First-principles data

K4Fe2O5 in P21/c, no. 14
functional: r²SCAN+U
root-mean-square displacement of K along one axis at 0 K: 0.060 Å
root-mean-square displacement of Fe along one axis at 0 K: 0.041 Å
root-mean-square displacement of O along one axis at 0 K: 0.064 Å

Zn2(PO4)(OH) in P-1
functional: r²SCAN
root-mean-square displacement of Zn along one axis at 0 K: 0.044 Å
root-mean-square displacement of H along one axis at 0 K: 0.133 Å
root-mean-square displacement of P along one axis at 0 K: 0.040 Å
root-mean-square displacement of O along one axis at 0 K: 0.057 Å

Ba3SnP3 in P21/c
functional: r²SCAN+rVV10
root-mean-square displacement of Ba along one axis at 0 K: 0.044 Å
root-mean-square displacement of Sn along one axis at 0 K: 0.038 Å
root-mean-square displacement of P along one axis at 0 K: 0.058 Å

Zr3Cu4Si4 in Immm, no. 71
functional: r²SCAN
root-mean-square displacement of Zr along one axis at 0 K: 0.036 Å
root-mean-square displacement of Cu along one axis at 0 K: 0.044 Å
root-mean-square displacement of Si along one axis at 0 K: 0.047 Å